optB86b-vdW predicts that B2 CoAl (No. 221) has a calculated band gap Eg of 0.0 eV. In the lab, it shows a band gap of 0 eV (metallic, no gap). r2SCAN gives TiNbO2 (No. 166) a volume of 12 A^3/atom. PBE gives WC-type NbN (under biaxial strain of +2% in the (11-20) plane) a mean density of states in a window of roughly ±0.2 eV centred on EF of 0.107 states/eV per atom, an E_strain of 18.34 meV atom⁻¹ and a mean in-plane normal stress in the tension-positive convention of 13.05 GPa. r²SCAN+rVV10 predicts that BaCdO2 (No. 62) has a density ρ of 7.02 g/cm3, a decomposition energy ΔEd (compound minus competing phases) of -21 meV atom⁻¹ and a cohesive energy of 4.43 eV per atom. r²SCAN+rVV10 gives ScZrTe4Br (No. 25) a net magnetization of 0.0 μB per atom. PBEsol gives RuPd3 (No. 221) an E_f of 0.2 eV per atom. r2SCAN predicts that Fe8Rh3Al (No. 99) has a density ρ of 8.62 g/cm3, a decomposition energy ΔEd (compound minus competing phases) of 14 meV atom⁻¹, a cohesive energy of 5.06 eV per atom and a density of states at the Fermi level of 0.46 per eV per atom. DD-RSH-CAM with spin-orbit coupling gives Na2GeP2 (No. 72) a calculated Eg^dir − Eg (DD-RSH-CAM) of 0.28 eV. GLLB-SC gives beta-NaS (P63/mmc) an electron effective mass of 0.59 m_e. LDA+U predicts that zinc-blende ZnS (F-43m) has a calculated band gap Eg of 2.3 eV. As measured, it has a band gap of 3.8 eV (cubic, single crystal). r²SCAN+rVV10 predicts that BiOBr (Pnma) has a density ρ of 7.77 g/cm3, a decomposition energy ΔEd (compound minus competing phases) of 93 meV atom⁻¹ and a cohesive energy of 3.49 eV per atom. Experiment gives BiOBr (tetragonal, P4/nmm) a density of 8.082 g/cm³ (288 K). PBE predicts that MoWO6 (No. 99) has a wavenumber of the lowest-lying optical phonon at the Brillouin zone centre (negative if imaginary) of -282.1 cm⁻¹. r2SCAN gives AgSrSF (No. 129) a calculated band gap Eg of 1.7 eV. r2SCAN gives V6AlGe (No. 200) a density ρ of 6.24 g/cm3, a cohesive energy of 4.72 eV per atom and a density of states at the Fermi level of 1.09 per eV per atom. r2SCAN gives Cs3NaCoH6 (No. 166) an E_f of -0.2 eV per atom. PBEsol+D3 predicts that CsAu (No. 221) has an electron effective mass of 0.21 m_e. a calculation of effective masses (r²SCAN on HSE06's structure, without spin-orbit coupling) predicts that Na2Ca3AgSb3 (No. 38) has a direction-averaged hole mass of 0.35 m_e, a conduction-band density of states effective mass of 0.56 m_e, a minimum directional electron effective mass of 0.16 m_e, a maximum directional electron effective mass of 1.33 m_e, an interband spacing to the next-higher band at the electron band edge of 0.31 eV and a hole DOS mass of 0.53 m_e. r²SCAN+rVV10 predicts that NaHSe (No. 166) has a calculated band gap Eg of 3.2 eV. r²SCAN+rVV10 gives Mn4SnTe2 (P4/nmm) an E_f of -0.3 eV per atom. PBEsol gives CdZnSSe (No. 156) a Hill-averaged shear modulus GH of 21.44 GPa, a VRH-averaged elastic modulus E of 57.75 GPa, a C11 of 91.26 GPa, a C12 of 49.69 GPa and a C13 of 42.76 GPa. PBE gives TiV (Pm-3m) a density ρ of 5.19 g/cm3, a decomposition energy ΔEd (compound minus competing phases) of 74 meV atom⁻¹, a cohesive energy of 5.26 eV per atom and a density of states at the Fermi level of 1.60 per eV per atom. r2SCAN predicts that LiCdSb (F-43m) (temperature: 300) has a phonon thermal conductivity κph in the direction where it is highest, from the Boltzmann equation with r2SCAN at 300 K of 4.04 W/mK, an isotopically pure average lattice thermal conductivity at 300 K (r2SCAN, BTE) of 4.09 W/mK, a four-phonon contribution to the total scattering rate of heat-carrying phonons at 300 K (BTE, r2SCAN) of 17 % and a MFP below which phonons contribute 50% of κ_lat at 300 K (r²SCAN, BTE) of 65.6 nm. HSEsol gives Cr2HfZrN4 (No. 65) a calculated band gap Eg of 0.0 eV. PBE predicts that ErB2C2 (No. 127) has a bulk modulus of 183 GPa.